We ran HSE on a Cl-on-O substitution (Cl_O) in palladium sulfate (C2/c, no. 15) (frac. coords [0.01, 0.22, 0.09], Wyckoff symbol 8f) and found that its (0/1+) charge transition level above the VBM is 1.86 eV, its (0/1+) charge transition level below the CBM is 1.30 eV, its (1-/0) charge transition level above the VBM is 2.16 eV and its (1-/0) charge transition level below the CBM is 0.99 eV. When Fd-3m PrMg2(110) on top of P6/mmm ZrB2(10-11) is calculated with r2SCAN+rVV10, the work of separation (WoS) is 2.75 J/m^2, the smallest cross-interface atomic separation is 2.44 Å and the contact potential across the interface is -0.937 eV. When the In4P6S18(101) surface (P21/c, no. 14) (terminated by 2 S (out of In2P2S6), with PS3 (out of InP2S6), InPS3 (out of InP2S6), In2P2S4 (out of In2P2S6) and InP2S6 beneath) is calculated with r2SCAN+rVV10, the surface energy per unit area is 0.28 J/m^2. When Mg5Sn6 (C2/m, no. 12) is calculated with r²SCAN, the average Bader volume per Mg atom is 7.7 Å^3 and the average Bader volume per Sn atom is 39.5 Å^3. We ran r2SCAN+rVV10 on Ag3HfSe8Y3 (R-3m, no. 166) and found that its average volume per atom is 24.9 Å³/atom. When La2CoPdO6 (P21/c) is calculated with r2SCAN+U, the shear modulus μ is 58.7 GPa, the Young's modulus of elasticity is 157 GPa, the Poisson's ratio (μ) is 0.34, the mass density is 7.19 g/cm^3, the bulk modulus under hydrostatic loading is 160 GPa and the universal anisotropy is 0.27. We ran r²SCAN on Al3Au5Zn2 (P-1, no. 2) and found that its ρλ along the worst axis is 18.5 ×10⁻¹⁶ Ω m². We ran GGA-PBEsol on double perovskite La2NaO6Ta (+2.4% (100) biaxial strain, out-of-plane dimension fixed) and found that its hole effective mass (harmonic mean over directions) is 2.997 m_0, its ΔE vs. the undeformed cell is 11.16 meV atom⁻¹ and its average in-plane stress (tensile positive) is 5.453 GPa. When CeNa2S4Y (P2/m, no. 10) is calculated with r²SCAN, the E_hull is 7 meV atom⁻¹, the cohesive energy is 4.87 eV/atom and the mass density is 3.52 g/cm^3. We ran r2SCAN+rVV10 on P42/mnm IrO2(110) on top of C2/m In2Si2O7(010) and found that its smallest cross-interface atomic separation is 2.09 Å and its interface dipole is 0.409 eV. When MoTa7 (R-3m, no. 166) (+3.6% uniaxial strain parallel to [1-100]) is calculated with LAK, the DOS near EF (about ±0.2 eV) is 1.106 states/eV per atom. When a W interstitial defect (W_i) in ceria (CeO2) (Fm-3m, no. 225) is calculated with r2SCAN with HSE06 band edges (remark: further charges may be stable), the number of unpaired electrons in the +6 charge state is 0.00, the number of unpaired electrons in the +4 charge state is 2, the number of unpaired electrons in the +3 charge state is 1 and the number of unpaired electrons in the +2 charge state is 0.00.